CHGNet 0.3.0 (machine-learned potential) predicts that AuCu in Pm-3m has a volume of the conventional unit cell of 29.80 Å³ and a number of atoms in the cell of 2.

PBEsol gives monoclinic Cd₂P₃I in C2/c a conventional cell volume (Z = 4) of 559.3 Å³ and a volume per atom of 23.30 Å³.